Computed values

Q: What does r2SCAN+rVV10 give for ScPSe₂S₂ (P1̄)?
A: The energy above the convex hull is 5 meV/atom, the cohesion energy is 4.20 eV per atom and the mass density is 3.48 g/cm³.

Q: What does r2SCAN+rVV10 give for HfHg₃S₂Cl₆ (P2₁/c)?
A: The energy above the convex hull is 0.0 meV/atom, the cohesion energy is 3.18 eV per atom, the mass density is 5.68 g/cm³ and the ΔE_f with SOC is -1.266 eV per atom.

Task: estimate the r2SCAN+rVV10 result for RbAgTiCl6 (P312).
Answer: energy above the convex hull 68 meV/atom, cohesion energy 3.57 eV per atom and mass density 2.85 g/cm³

Q: What does r2SCAN+rVV10 give for Hg₂TlBr₅ (Cmcm)?
A: The energy above the convex hull is 34 meV/atom, the cohesion energy is 2.03 eV per atom, the mass density is 6.57 g/cm³ and the ΔE_f with SOC is -0.595 eV per atom.